When Ba3Cr2WO9 (barium chromium tungsten oxide) (R-3m, #166) is calculated with r²SCAN+U+rVV10, the E_f is -2.77 eV per atom.
When Hg2AuSbF6 (R-3, #148) is calculated with r²SCAN, the E_f is -1.77 eV per atom.
When ZrS (zirconium monosulfide) (P4/nmm, #129) is calculated with r²SCAN, the E_f is -1.66 eV per atom.
When Na2SrSbH (P4/mmm, #123) is calculated with HSE06, the E_f is -0.64 eV per atom.
When Li2Mg2Se3 (lithium magnesium selenide) (R-3m, #166) is calculated with HSE06+D3, the E_f is -1.47 eV per atom.
When Li3Y2Co9O18 (C2/m) is calculated with r²SCAN, the E_f is -1.85 eV per atom.
We ran r²SCAN+D4 on NpOF3 (R3m, #160) and found that its E_f is -3.57 eV per atom.
We ran r²SCAN on SrPtIn3 (I4mm) and found that its E_f is -0.66 eV per atom.
We ran SCAN on KNaLa2Ti4O12 (Imm2, #44) (remark: doubtful: it includes the strain energy of another functional's geometry) and found that its E_f is -3.43 eV per atom.
We ran r²SCAN+rVV10 on GaSiS (R-3m, #166) and found that its E_f is -0.49 eV per atom.
We ran r²SCAN+rVV10 on Li2SeCl6 (C2) and found that its E_f is -1.19 eV per atom.
We ran r²SCAN on SrAlSi (strontium aluminum silicide) (P-6m2, #187) and found that its E_f is -0.47 eV per atom.
When Sc2FeCo3P2 (Amm2) is calculated with PBE, the E_f is -0.81 eV per atom.
We ran SevenNet-0 (machine-learned potential) on Ti4Mo2CN (P-3m1) (remark: doubtful: it relaxed to a cell whose proportions differ from the given one's by over 8%) and found that its E_f is -0.79 eV per atom.
When YNi3Sn2 intermetallic (P-62m, #189) is calculated with r²SCAN, the E_f is -0.44 eV per atom.
When HfNbTiN3 (hafnium niobium titanium nitride) (I4mm, #107) is calculated with PET-OMat-S (machine-learned potential), the E_f is -1.52 eV per atom.